Computed values

Task: estimate the r²SCAN shifted to the HSE06 gap result for Pb2LuAl3O8 (space group Pn-3m, no. 224).
Answer: absorption threshold for vertical transitions at α = 10 μm⁻¹ 5.04 eV, α_dir(589 nm) 0.00 per μm and η_max of an ideal 0.5 μm thick solar cell (direct transitions only) 0.0 %

Q: What does r²SCAN shifted to the HSE06 gap give for Zn3B7O13Cl (space group F-43c, no. 219)?
A: The absorption threshold for vertical transitions at α = 10 μm⁻¹ is 7.45 eV, the α_dir(589 nm) is 0.00 per μm and the η_max of an ideal 0.5 μm thick solar cell (direct transitions only) is 0.0 %.

Q: What does r²SCAN+U shifted to the HSE06 gap give for PbUF6 (space group Fm-3m, no. 225)?
A: The absorption threshold for vertical transitions at α = 10 μm⁻¹ is 6.37 eV, the α_dir(589 nm) is 0.00 per μm and the η_max of an ideal 0.5 μm thick solar cell (direct transitions only) is 0.2 %.

Task: estimate the r²SCAN+rVV10 shifted to the HSE06 gap result for Ag3Br2Cl3 (space group Cm).
Answer: absorption threshold for vertical transitions at α = 10 μm⁻¹ 0.49 eV, α_dir(589 nm) 32 per μm and η_max of an ideal 0.5 μm thick solar cell (direct transitions only) 8.9 %

Task: estimate the r²SCAN shifted to the HSE06 gap result for NaBa4B3N6 (space group Im-3m).
Answer: absorption threshold for vertical transitions at α = 10 μm⁻¹ 4.04 eV, α_dir(589 nm) 0.00 per μm and η_max of an ideal 0.5 μm thick solar cell (direct transitions only) 0.3 %

Task: estimate the r²SCAN+U shifted to the HSE06 gap result for Rb2ZnMnF6 (space group Fm-3m).
Answer: absorption threshold for vertical transitions at α = 10 μm⁻¹ 7.19 eV, α_dir(589 nm) 0.00 per μm and η_max of an ideal 0.5 μm thick solar cell (direct transitions only) 0.0 %

Q: What does r²SCAN shifted to the HSE06 gap give for cubic ZrO2?
A: The absorption threshold for vertical transitions at α = 10 μm⁻¹ is 5.57 eV, the α_dir(589 nm) is 0.00 per μm and the η_max of an ideal 0.5 μm thick solar cell (direct transitions only) is 0.0 %.

Task: estimate the r²SCAN shifted to the HSE06 gap result for Li5OsO6 (space group C2/m, no. 12).
Answer: absorption threshold for vertical transitions at α = 10 μm⁻¹ 1.47 eV and η_max of an ideal 0.5 μm thick solar cell (direct transitions only) 26.6 %

Q: What does r²SCAN shifted to the HSE06 gap give for Fr2RbYbF6 (space group Fm-3m)?
A: The absorption threshold for vertical transitions at α = 10 μm⁻¹ is 10.22 eV, the α_dir(589 nm) is 0.00 per μm and the η_max of an ideal 0.5 μm thick solar cell (direct transitions only) is 0.0 %.

Task: estimate the r²SCAN+rVV10 shifted to the HSE06 gap result for CsCuPaTe3 (space group Cmcm, no. 63).
Answer: absorption threshold for vertical transitions at α = 10 μm⁻¹ 3.01 eV, α_dir(589 nm) 1.8 per μm and η_max of an ideal 0.5 μm thick solar cell (direct transitions only) 17.3 %

Task: estimate the r²SCAN+U shifted to the HSE06 gap result for MnSO4 (space group F-43m, no. 216).
Answer: absorption threshold for vertical transitions at α = 10 μm⁻¹ 6.80 eV, α_dir(589 nm) 0.00 per μm and η_max of an ideal 0.5 μm thick solar cell (direct transitions only) 0.0 %

Q: What does r²SCAN shifted to the HSE06 gap+SOC give for Cs2NaLuAt6 (space group Fm-3m, no. 225)?
A: The absorption threshold for vertical transitions at α = 10 μm⁻¹ is 3.14 eV, the α_dir(589 nm) is 0.00 per μm and the η_max of an ideal 0.5 μm thick solar cell (direct transitions only) is 6.2 %.

Task: estimate the r²SCAN+U shifted to the HSE06 gap result for Rb2PbNiF6 (space group Fm-3m).
Answer: absorption threshold for vertical transitions at α = 10 μm⁻¹ 5.75 eV, α_dir(589 nm) 0.00 per μm and η_max of an ideal 0.5 μm thick solar cell (direct transitions only) 0.0 %

Q: What does r²SCAN+U shifted to the HSE06 gap give for CaFeCmHfO6 (space group F-43m)?
A: The absorption threshold for vertical transitions at α = 10 μm⁻¹ is 5.08 eV, the α_dir(589 nm) is 0.00 per μm and the η_max of an ideal 0.5 μm thick solar cell (direct transitions only) is 0.3 %.

Task: estimate the r²SCAN shifted to the HSE06 gap+SOC result for K4BaU3O12 (space group Im-3m).
Answer: absorption threshold for vertical transitions at α = 10 μm⁻¹ 4.21 eV, α_dir(589 nm) 0.00 per μm and η_max of an ideal 0.5 μm thick solar cell (direct transitions only) 0.9 %

Q: What does r²SCAN shifted to the HSE06 gap give for sodalite-type Mg4P6N12S?
A: The absorption threshold for vertical transitions at α = 10 μm⁻¹ is 7.19 eV, the α_dir(589 nm) is 0.00 per μm and the η_max of an ideal 0.5 μm thick solar cell (direct transitions only) is 0.0 %.